Simulation summary

Within BLYP, HoPt3 [Pm-3m] is found to have a unit cell volume (4 atoms) of 73.68 Å³.